{"compound": "Mg2Zn3Te2O3", "space_group": "P1", "method": "r2SCAN+D3(BJ)-ATM", "volume of the unit cell (Z = 1) [Å³]": 171.5}
{"compound": "Sn2HgSeTe2", "space_group": "C2", "method": "PET-OMat-S (machine-learned potential)", "cell volume (Z = 2) [Å³]": 362.6}